| Formula | Symmetry | Functional | TCW [K] |
|---|---|---|---|
| monoclinic Co₂F₈SrZn | P2/m | r2SCAN+U | -11 |